Calculated properties

Formula & Space group & Method & Remark & Total spin moment per formula unit [μB] \\
\hline
InGeTe3 & R-3 & rev-vdW-DF2 & - & 0.00 \\
Mn$_2$Ni$_2$SbAs & I$\bar{4}$2d & DFT-r2SCAN & - & 8.06 \\
MoCo$_3$ & Pm$\bar{3}$m & r2SCAN+rVV10 & another spin order may be lower & 1.17 \\
Hf$_2$MoWFe$_8$ & P3m1 & DFT-PBEsol & doubtful; another spin order may be lower & 2.14 \\
Ca3AsCl3 & Pm-3m & DFT-r2SCAN & - & 0.00 \\
MgPdAs & Pnma & DFT-r2SCAN & - & 0.00 \\
Ba$_2$Pt$_2$Zn & I4/mmm & DFT-r2SCAN & - & 0.00 \\
CaLa$_2$Bi$_2$ & P4/mbm & DFT-r2SCAN & - & 0.00 \\
(H$_3$O)$_2$Sr(SO$_4$)$_2$ & C2 & r2SCAN+rVV10 & - & 0.00 \\
half-Heusler ZrPdSn & - & DFT-r2SCAN & - & 0.00 \\
TiCoNiIr & Pmmm & DFT-r2SCAN & - & 1.5 \\
SrCN$_2$ & P6$_3$/mmc & DFT-r2SCAN & - & 0.00 \\